DFT results

DFT (r2SCAN) run on LuCu6O8I in #225 finished: electric field gradient Vzz at Lu = 0.00 ×10²¹ V/m², electric field gradient Vzz at Cu = -6.74 ×10²¹ V/m², asymmetry parameter η of the Cu EFG tensor = 0.05, unsigned quadrupole coupling constant (QCC) of Cu = 35.9 MHz, Cu NQR frequency ν_NQR (highest line) = 17.9 MHz, electric field gradient Vzz at I = 0.00 ×10²¹ V/m²
DFT (r2SCAN) run on Sc3Ru2 in #139 finished: electric field gradient Vzz at Ru = 2.61 ×10²¹ V/m², asymmetry parameter η of the Ru EFG tensor = 0.00, unsigned quadrupole coupling constant (QCC) of Ru = 29.0 MHz, Ru NQR frequency ν_NQR (highest line) = 8.69 MHz
DFT (r2SCAN) run on NiPdCuAl in #119 finished: electric field gradient Vzz at Ni = 3.20 ×10²¹ V/m², asymmetry parameter η of the Ni EFG tensor = 0.00, unsigned quadrupole coupling constant (QCC) of Ni = 12.5 MHz, Ni NQR frequency ν_NQR (highest line) = 6.26 MHz, electric field gradient Vzz at Pd = 5.25 ×10²¹ V/m², asymmetry parameter η of the Pd EFG tensor = 0.00
DFT (r2SCAN) run on BaSr2Ni in Pnna finished: electric field gradient Vzz at Ba = -2.84 ×10²¹ V/m², asymmetry parameter η of the Ba EFG tensor = 0.74, unsigned quadrupole coupling constant (QCC) of Ba = 16.2 MHz, Ba NQR frequency ν_NQR (highest line) = 8.81 MHz, electric field gradient Vzz at Sr = 3.18 ×10²¹ V/m², asymmetry parameter η of the Sr EFG tensor = 0.41
DFT (r2SCAN) run on SrPtSi2 in #166 finished: electric field gradient Vzz at Sr = 2.12 ×10²¹ V/m², asymmetry parameter η of the Sr EFG tensor = 0.00, unsigned quadrupole coupling constant (QCC) of Sr = 15.7 MHz, Sr NQR frequency ν_NQR (highest line) = 2.61 MHz, asymmetry parameter η of the Si EFG tensor = 0.00
r2SCAN+rVV10 run on In3IBrCl in #11 finished: electric field gradient Vzz at I = 4.65 ×10²¹ V/m², asymmetry parameter η of the I EFG tensor = 0.58, unsigned quadrupole coupling constant (QCC) of I = 77.3 MHz, I NQR frequency ν_NQR (highest line) = 21.9 MHz, electric field gradient Vzz at Br = 1.07 ×10²¹ V/m², asymmetry parameter η of the Br EFG tensor = 0.91
DFT (r2SCAN) run on Ca2FeAlPO3 in #129 finished: electric field gradient Vzz at P = 1.17 ×10²¹ V/m²
r2SCAN+rVV10 run on Ag2BiCl6 in P42/mnm finished: electric field gradient Vzz at Ag = 1.99 ×10²¹ V/m², asymmetry parameter η of the Ag EFG tensor = 0.85, electric field gradient Vzz at Bi = 7.52 ×10²¹ V/m², asymmetry parameter η of the Bi EFG tensor = 0.42, unsigned quadrupole coupling constant (QCC) of Bi = 76.8 MHz, Bi NQR frequency ν_NQR (highest line) = 12.6 MHz
DFT (r2SCAN) run on Ni2AuSn2Sb2 in #166 finished: electric field gradient Vzz at Ni = 0.29 ×10²¹ V/m², asymmetry parameter η of the Ni EFG tensor = 0.00, unsigned quadrupole coupling constant (QCC) of Ni = 1.12 MHz, Ni NQR frequency ν_NQR (highest line) = 0.558 MHz, electric field gradient Vzz at Sn = 7.60 ×10²¹ V/m², asymmetry parameter η of the Sn EFG tensor = 0.00
DFT (r2SCAN) run on MnFe4Ir15 in #123 finished: electric field gradient Vzz at Mn = -1.36 ×10²¹ V/m², asymmetry parameter η of the Mn EFG tensor = 0.25, unsigned quadrupole coupling constant (QCC) of Mn = 10.8 MHz, Mn NQR frequency ν_NQR (highest line) = 3.22 MHz
DFT (r2SCAN) run on Sr2Pt6SbAs in #59 finished: electric field gradient Vzz at Sr = 1.34 ×10²¹ V/m², asymmetry parameter η of the Sr EFG tensor = 0.79, unsigned quadrupole coupling constant (QCC) of Sr = 9.87 MHz, Sr NQR frequency ν_NQR (highest line) = 1.56 MHz, electric field gradient Vzz at Sb = -8.53 ×10²¹ V/m², asymmetry parameter η of the Sb EFG tensor = 0.56
DFT (r2SCAN) run on TaVW4 in #123 finished: electric field gradient Vzz at Ta = 5.06 ×10²¹ V/m², asymmetry parameter η of the Ta EFG tensor = 0.00, unsigned quadrupole coupling constant (QCC) of Ta = 388 MHz, Ta NQR frequency ν_NQR (highest line) = 83.1 MHz, electric field gradient Vzz at V = -0.49 ×10²¹ V/m², asymmetry parameter η of the V EFG tensor = 0.00